PBEsol+D3 predicts that InKGe2O6 (C2/c, No. 15) (remark: doubtful: it includes the strain energy of another functional's geometry) has a formation energy of -1.75 eV/atom. r2SCAN, from the optical spectrum gives GaMg9O8 (P-3m1, No. 164) an intraband plasma frequency of 3.54 eV. PBEsol predicts that AuSr2O2I (R-3m, No. 166) has a cell volume per atom of 24.2 Å3/atom. r²SCAN gives La2FeZnN (P4/mmm) an interband part of Im ε(ω) at a photon energy of 3 eV of 8.3 and an interband part of Im ε(ω) at a photon energy of 5 eV of 4.9. r²SCAN predicts that Ga2Ni6Dy3 (Im-3m, No. 229) has an elastic tensor component C11 of 168 GPa, an elastic tensor component C12 of 83.8 GPa and an elastic tensor component C44 of 70.3 GPa. r²SCAN predicts that MoSiGe (P3_212, No. 153) (at 6 GPa) has a softest optical mode frequency at q = 0 (negative if unstable) of 157.9 cm-1. r²SCAN gives the point defect V_Mg^0 in Pt12FeMg3 (P4/mmm, No. 123) (Mg-rich) an E_f of 3.23 eV. r²SCAN gives In3Co2Hf3 (P-62m, No. 189) an average net Bader charge per Hf atom of 1.37 e, an average net Bader charge per Co atom of -1.28 e and an average net Bader charge per In atom of -0.51 e. PBEsol gives NiCu2Mo (P4/mmm, No. 123) (on the lattice of MoRu2Ni) a softest optical mode frequency at q = 0 (negative if unstable) of 113.1 cm-1. HSE06 gives the point defect V_Se in In2BaSe4 (Fddd, No. 70) (site 32h at 0.0 0.25 0.66) (remark: further charges may be stable) a (2+/0) CTL above the VBM of 1.31 eV, a (2+/0) CTL below the CBM of 1.36 eV, a (0/-) CTL above the VBM of 2.49 eV and a (0/-) CTL below the CBM of 0.18 eV. r2SCAN+U predicts that W2CrCuO8 (C2/c, No. 15) has an elastic tensor component C46 of -12.5 GPa. r2SCAN+rVV10 shifted to the HSE06 gap predicts that Fe2FrTe3 (Cmcm, No. 63) has a calculated E_onset − E_g of 0.12 eV, an E_onset (direct absorption, α = 10/μm) of 1.84 eV, a direct absorption coefficient at 589 nm of 29 per μm and a maximum theoretical PV efficiency for a 0.5-micrometer-thick absorber (direct absorption only) of 27.8 %. HSE06 predicts that Tl3PaPu2Se6 (C2/m) has a calculated direct band gap of 0.77 eV. HSE06 gives Cu3PSe2S2 (C2) (temperature: 300) a phonon thermal conductivity along c at 300 K from Boltzmann transport calculations with the HSE06 hybrid functional of 2.27 W m-1 K-1. r²SCAN gives PdCs2C2 (P-3m1, No. 164) a mean on-site force constant Φ_ii of Cs of 27 N/m, a mean on-site force constant Φ_ii of Pd of 158 N/m and a mean on-site force constant Φ_ii of C of 488 N/m. r²SCAN gives Pt3PdLaB (P6/mmm, No. 191) a Fermi-level density of states g(E_F) in the presence of SOC of 0.34 per eV per atom.